Simulation summary

ZrSe2I2 (space group #12), +1% biaxial strain in the (001) plane by HSE06+D3(BJ) -> lowest Γ-point phonon frequency excluding acoustic modes (imaginary reported as negative) 47.23 1/cm
K3CaIrO6 (space group #167) by HSE06 hybrid DFT -> calculated energy band gap 0.9 eV